First-principles data

* LaRuIrGa2 (I-4m2): r²SCAN unit cell volume (10 atoms) 188.3 Å³
* PbUO₄ (Pbcm): r²SCAN+rVV10 unit cell volume (Z = 4) 361.2 Å³
* Tm4As3S3 (P4mm): r²SCAN unit cell volume (10 atoms) 212.8 Å³
* NaZn₃Ga₂ (P6/mmm): r²SCAN volume of the unit cell 107.6 Å³, number of formula units Z 1, volume per atom 17.93 Å³
* AgCuGa₂Se₄ (I4̄2m): r²SCAN cell volume 372.6 Å³, number of atoms in the cell 16, volume per atom 23.29 Å³
* CsK₃Cl₄ (Cmmm): r²SCAN cell volume 546.8 Å³, number of formula units Z 2, volume per atom 34.18 Å³
* KBaSb (Pnma): GGA-PBE conventional cell volume 525.0 Å³, number of formula units Z 4, volume per atom 43.75 Å³
* hcp Tl: PET-OMAD-S (machine-learned potential) volume of the conventional unit cell (2 atoms) 57.02 Å³
* Cs₂PoI₆ (Fm3̄m): r²SCAN+D3(BJ) unit cell volume (Z = 4) 1662 Å³, volume per atom 46.18 Å³
* CdSiP₂ chalcopyrite: RPBE unit cell volume 356.0 Å³, number of formula units Z 4
* Mn3As (I-4): r²SCAN cell volume (32 atoms) 486.1 Å³
* CoTiF₆ (Fm3̄m): GGA-PBEsol (remark: not the ground state) cell volume (Z = 4) 458.9 Å³
* CrTiO₄ (Cmmm): r²SCAN+U unit cell volume 120.7 Å³, number of formula units Z 2
* β-CuCl: SevenNet-l3i5 (machine-learned potential) cell volume V 78.75 Å³, number of atoms in the cell 4
* Sr₃BiBr₃ (Pm3̄m): PET-MAD-S 1.6 (machine-learned potential) unit cell volume 268.3 Å³, number of atoms in the cell 7, volume per atom 38.33 Å³
* MnIr3O8 (R-3m): rev-vdW-DF2 unit cell volume (hexagonal axes) 421.8 Å³, number of formula units Z 3
* Ca₃Ta₄Nb₂O₁₂ (Cmm2): r²SCAN cell volume V 1052 Å³, number of atoms in the cell 84
* PdPtNi2 (R-3m): EAM (force field) cell volume V (hexagonal axes) 154.6 Å³, number of atoms in the cell 12, volume per atom 12.89 Å³
* CrB (Cmcm): HSE12s cell volume (Z = 4) 63.71 Å³
* ZrWTi2 (Fm-3m): MACE-MPA-0 (machine-learned potential) cell volume V 281.8 Å³, number of formula units Z 4
* LaZnInGa₂ (Imm2): r²SCAN unit-cell volume (10 atoms) 214.9 Å³
* ZnHg₃Te₄ (Amm2): GGA-PBEsol volume of the conventional unit cell (16 atoms) 524.0 Å³, volume per atom 32.75 Å³
* CdZnO₂ (I4̄2d): r²SCAN conventional cell volume 223.4 Å³, number of formula units Z 4
* BaCaZnAu2 (I-4m2): r²SCAN conventional cell volume 263.8 Å³, number of atoms in the cell 10
* YHg (Pm3̄m): revPBE cell volume (Z = 1) 50.30 Å³, volume per atom 25.15 Å³
* Ti₃VSiC₂ (Cmcm): vdW-DF3-opt2 volume of the unit cell (28 atoms) 338.8 Å³, volume per atom 12.10 Å³
* Y₃Ga₂Ge₂ (Immm): r²SCAN volume of the conventional unit cell 308.6 Å³, number of atoms in the cell 14
* Mg2FeNb2O8 (C2/c): r²SCAN cell volume 576.7 Å³, number of atoms in the cell 52
* Ta₂₄Os₅Ir₃ (Im3̄): r²SCAN unit cell volume (64 atoms) 1083 Å³, volume per atom 16.92 Å³
* rutile-type CaCl₂: MACE-MPA-0 (machine-learned potential) cell volume V 175.5 Å³, number of atoms in the cell 6
* Sr₄TeSe₃ (R3̄m): r²SCAN+D4 unit cell volume (hexagonal axes) 772.4 Å³, number of formula units Z 3
* GdVO4 (P3121): r²SCAN cell volume (18 atoms) 289.6 Å³